compound & symmetry & theory & remark & ΔE$_{mix}$ vs. P213 PtGeTe and P213 PtGeS [meV/atom] \\
\hline
Pt$_{4}$Ge$_{4}$Te$_{3}$S & R3, rhombohedral & hybrid DFT (HSE06) & doubtful: it includes the strain energy of another functional's geometry & 47.31 \\